DFT results

Zr3WN6 in Cmc21, #36, temperature: 300, mass of: Zr, mass: 178.5; Boltzmann equation in r2SCAN, with Zr's mass set to 178.5; mean lattice thermal conductivity at 300 K by the Boltzmann equation in r2SCAN, with one element's mass changed 6.19 W/(m K); lattice thermal conductivity in its best direction at 300 K by the Boltzmann equation in r2SCAN, with one element's mass changed 7.43 W/(m K); lattice thermal conductivity in its worst direction at 300 K by the Boltzmann equation in r2SCAN, with one element's mass changed 4.42 W/(m K); ratio of the best direction's lattice thermal conductivity to the worst's at 300 K by the Boltzmann equation in r2SCAN, with one element's mass changed 1.68; mean lattice thermal conductivity with one isotope of each element at 300 K by the Boltzmann equation in r2SCAN, with one element's mass changed 6.28 W/(m K); mean width of the phonons, as a share of their frequency, at 300 K by the Boltzmann equation in r2SCAN, with one element's mass changed 1.60 %